First-principles data

Calculations on RhMnTiHf(110) surface (P4mm, tetragonal) (10.9 Å thick film) with r2SCAN (remark: doubtful) yield a surface energy of 2.06 J/m2.
With r2SCAN, we obtain for Ta₁₀Ge₆Si(112̄0) surface (P3̄1m, trigonal) a surface energy of 1.90 J/m2.
Calculations on the (11-20) surface of Li2Nb2Se3S (P3m1) (6.9 Å film) with MACE-MPA-0 (machine-learned potential) yield a surface energy of 0.97 J/m2.
Calculations on a (100)-oriented surface of bismuthinite (Bi₂S₃) (S termination above Bi) with r2SCAN+rVV10 yield a surface energy of 0.30 J/m2.
With r2SCAN, we obtain for La₂SiO₅(201̄) surface (C2/c, monoclinic) (a half-occupied layer of O termination above O) a surface energy of 0.82 J/m2.
Calculations on Ni₂CoSi₆(101) surface (C2/c, monoclinic) (spin polarisation off) with PBEsol yield a surface energy of 1.65 J/m2.
Calculations on CuLu₃O₆(11̄0) surface (P1̄, triclinic) (O termination above O and O) with r2SCAN yield a surface energy of 1.02 J/m2.
With r2SCAN, we obtain for PtRhW(100) surface (I4mm, tetragonal) (6.9 Å thick film) a surface energy of 2.80 J/m2.
Calculations on GaTi₄N₂(001) surface (Cmcm, orthorhombic) with r2SCAN yield a surface energy of 2.21 J/m2.
Calculations on BeSiS₃(210) surface (Pmna, orthorhombic) with r2SCAN yield a surface energy of 0.25 J/m2.
With r2SCAN, we obtain for the (201) surface of Y2Pd2In (P4/mbm) (ending in Pd over Y) a surface energy of 1.12 J/m2.
With r2SCAN+rVV10, we obtain for Tl₃SiTe₃(100) surface (P1̄, triclinic) a surface energy of 0.32 J/m2.
Calculations on the (010) surface of Ag2HgSiS3Se (Cm) (3.9 Å film) with HSE06 yield a surface energy of 0.35 J/m2.
With r2SCAN, we obtain for Al₅ZnV₆(011) surface (Immm, orthorhombic) (a half-occupied layer of Zn termination above V) a surface energy of 2.17 J/m2.
With r2SCAN, we obtain for Al₃CoCr₄(001) surface (P4/mmm, tetragonal) a surface energy of 2.03 J/m2.
With r2SCAN+rVV10, we obtain for Pb₂TeO₅(101̄) surface (C2/c, monoclinic) a surface energy of 0.67 J/m2.
With r2SCAN, we obtain for GaNa₃B₄O₉(120) surface (P2₁/m, monoclinic) (O termination above O, Na and B) a surface energy of 0.99 J/m2.
With r2SCAN, we obtain for NbPtMgO₆(110) surface (P4₂nm, tetragonal) (3 O termination above Mg₂Pt₂Nb₂O₆) a surface energy of 0.93 J/m2.
With r2SCAN, we obtain for In₃Pt₂(0001) surface (P3̄m1, trigonal) (In termination above Pt) a surface energy of 1.03 J/m2.
Calculations on BiYTe₃(011) surface (Fddd, orthorhombic) with r2SCAN yield a surface energy of 0.29 J/m2.
Calculations on Sm₂SCl₄(311) surface (C2/c, monoclinic) (a half-occupied layer of Cl termination above a half-occupied layer of Cl and SCl) with r2SCAN yield a surface energy of 0.35 J/m2.
Calculations on titanite-type TaAlCaO₅(110) surface (O termination above Ca) with r2SCAN yield a surface energy of 1.14 J/m2.
Calculations on AuCoO₂(213̄0) surface (P6₃/mmc, hexagonal) (spin polarisation off) with r2SCAN yield a surface energy of 1.57 J/m2.
With r2SCAN, we obtain for NiCo₅Fe₆(101̄0) surface (P3̄m1, trigonal) (6.9 Å thick film) a surface energy of 2.76 J/m2.
With PBEsol, we obtain for Zn₂ScLa(110) surface (P4/mmm, tetragonal) (4.9 Å thick film) a surface energy of 1.13 J/m2.
Calculations on the (111) surface of MgCo2O4 (P4122) with r2SCAN yield a surface energy of 1.71 J/m2.
With r2SCAN+rVV10, we obtain for the (010) surface of AlV2O6F·2H2O (C2/m) a surface energy of 0.68 J/m2.
With r2SCAN, we obtain for Al₃Re₄(32̄1̄2) surface (R3̄, rhombohedral) a surface energy of 2.05 J/m2.
Calculations on AlAu₄Mg₂Sr(101̄0) surface (R3̄m, rhombohedral) (5.2 Å thick film) with HSEsol (remark: doubtful: it includes the strain energy of another functional's geometry) yield a surface energy of 0.94 J/m2.
With r2SCAN, we obtain for the (010) surface of IrPd6Au2Zn9 (Cmmm) a surface energy of 1.40 J/m2.
With r2SCAN+rVV10, we obtain for the (100) surface of PbLa3Sb4S12 (P1) a surface energy of 0.48 J/m2.
Calculations on the (102) surface of In2SiPo (I-42d) with r2SCAN+rVV10 yield a surface energy of 0.63 J/m2.